Computed values

Compound	Space group	Theory	Unit-cell volume (Z = 2) [Å³]
HfTiN	P4/nmm	DFT-PBEsol	80.53